Calculated properties

Crystal  Space group  Theory  Conventional cell volume [Å³]  Number of formula units Z
VPt9In2  P4/mmm  r2SCAN meta-GGA  188.2  1